Calculated properties

## C7H7LiO4 (space group P21/c)
r2SCAN+rVV10 results
B/G ratio: 3.46
longitudinal sound velocity vL: 3.81 km/s
transverse sound velocity: 1.74 km/s
average speed of sound: 1.96 km/s
TD: 276 K
glass limit of κ_lat: 0.91 W/m-K

## Cu6InO8 (space group Fm-3m)
r²SCAN results
B/G ratio: 3.64
longitudinal sound velocity vL: 6.15 km/s
transverse sound velocity: 2.76 km/s
average speed of sound: 3.11 km/s
TD: 397 K
glass limit of κ_lat: 1.2 W/m-K

## ordered Ba0.5Sr2.5Bi2 (space group C2/m)
r2SCAN+rVV10 results
remark: metallic, and in good metals electrons carry most of the heat
B/G ratio: 1.98
longitudinal sound velocity vL: 2.83 km/s
transverse sound velocity: 1.55 km/s
average speed of sound: 1.73 km/s
TD: 149 K
glass limit of κ_lat: 0.28 W/m-K

## La2CuAg (space group Pmc21)
r²SCAN results
remark: metallic, and in good metals electrons carry most of the heat
B/G ratio: 3.41
longitudinal sound velocity vL: 3.22 km/s
transverse sound velocity: 1.48 km/s
average speed of sound: 1.67 km/s
TD: 166 K
glass limit of κ_lat: 0.38 W/m-K

## La6Ru2Au (space group C2/m)
r²SCAN results
remark: metallic, and in good metals electrons carry most of the heat
B/G ratio: 2.37
longitudinal sound velocity vL: 2.71 km/s
transverse sound velocity: 1.41 km/s
average speed of sound: 1.58 km/s
TD: 154 K
glass limit of κ_lat: 0.33 W/m-K

## Sc3RhIr2 (space group P4/mmm)
r²SCAN results
remark: metallic, and in good metals electrons carry most of the heat
B/G ratio: 2.33
longitudinal sound velocity vL: 5.07 km/s
transverse sound velocity: 2.65 km/s
average speed of sound: 2.97 km/s
TD: 346 K
glass limit of κ_lat: 0.89 W/m-K

## ordered Ta0.5Nb0.5VNi (space group Amm2)
r²SCAN results
remark: metallic, and in good metals electrons carry most of the heat
B/G ratio: 2.43
longitudinal sound velocity vL: 5.81 km/s
transverse sound velocity: 3.00 km/s
average speed of sound: 3.35 km/s
TD: 416 K
glass limit of κ_lat: 1.1 W/m-K

## LaZrTa3O11 (space group C2)
r²SCAN results
B/G ratio: 2.69
longitudinal sound velocity vL: 5.94 km/s
transverse sound velocity: 2.96 km/s
average speed of sound: 3.32 km/s
TD: 417 K
glass limit of κ_lat: 1.2 W/m-K